compound & symmetry & method & remark & magnetic moment per formula unit [μB] \\
\hline
Th2OsI & R-3m & r2SCAN+rVV10 & - & 0.00 \\
WSi2P2 & P63/mmc & r²SCAN & - & 0.00 \\
beta-USi2 & P6/mmm & r²SCAN & doubtful: the cell isn't fully relaxed; other calculations of this phase find no net moment & 2.24 \\
Sr4Ta6O19 & I23 & r²SCAN & - & 0.00 \\